According to rMS-RPBEl, VTe2 (space group P63mc) (remark: another spin order may be lower) has a net magnetic moment of 1.32 μB/formula unit.
According to r2SCAN, Fe8Co2Mn (space group C2/m) (remark: another spin order may be lower) has a net magnetic moment of 25.90 μB/formula unit.
At the r²SCAN+U level, CaLaTiO4 (space group Aem2) shows a net magnetic moment of 0.00 μB/formula unit.
According to r2SCAN, Ni4LaKP4 (space group P4/nmm) has a net magnetic moment of 0.00 μB/formula unit.
At the r²SCAN+rVV10 level, In2BaBr4 (space group Pmmn) shows a net magnetic moment of 0.00 μB/formula unit.
At the BLYP level, ZnCo3Mn5Nb3 (space group P3m1) (remark: another spin order may be lower) shows a net magnetic moment of 1.28 μB/formula unit.
According to r²SCAN+rVV10, cubic antiperovskite Sr3AsN has a net magnetic moment of 0.00 μB/formula unit.
At the r²SCAN+U+rVV10 level, PdMnO4 (space group P21/c) shows a net magnetic moment of 0.00 μB/formula unit.
At the r2SCAN level, Mg2CaSbI3 (space group P-3m1) shows a net magnetic moment of 0.00 μB/formula unit.
According to HSEsol, PbCs2O3 (space group Cmcm) has a net magnetic moment of 0.00 μB/formula unit.
At the LDA+SOC level, FeMgO2 (space group P4/mmm) (remark: another spin order may be lower) shows a net magnetic moment of 3.78 μB/formula unit.
According to r2SCAN, Fe5SiB2 (space group I4/mcm) has a net magnetic moment of 11.27 μB/formula unit.
According to r2SCAN, Rb2W3Mo3Te3Se3 (space group P-6) has a net magnetic moment of 0.00 μB/formula unit.
According to r2SCAN, Nd2O3 (space group P-3m1) (remark: 4f moments left out) has a net magnetic moment of 0.00 μB/formula unit.
According to r²SCAN+U, SnCrLiF6 (space group P312) has a net magnetic moment of 3.00 μB/formula unit.
At the HISS level, GaCuDy2 (space group P4/mmm) (remark: not the ground state) shows a net magnetic moment of 10.41 μB/formula unit.
According to r2SCAN, Hf2CO (space group R-3m) has a net magnetic moment of 0.00 μB/formula unit.
According to HSEsol, lithium tetrafluoroborate (space group I-42m) has a net magnetic moment of 0.00 μB/formula unit.
At the HSE03 level, TiV3O8 (space group C2/m) (remark: another spin order may be lower) shows a net magnetic moment of 3.0 μB/formula unit.
At the r²SCAN+rVV10 level, BiSrRb (space group P4/nmm) shows a net magnetic moment of 0.00 μB/formula unit.
At the r²SCAN+U level, Rh3Fe2LiO8 (space group P4332) shows a net magnetic moment of 0.00 μB/formula unit.
At the r2SCAN level, Ni21B6Sb2 (space group Fm-3m) shows a net magnetic moment of 1.46 μB/formula unit.
At the r2SCAN level, Ni3Ge4 (space group C2/m) shows a net magnetic moment of 0.00 μB/formula unit.
At the r²SCAN+rVV10 level, LuRbTe2 (space group R-3m) shows a net magnetic moment of 0.00 μB/formula unit.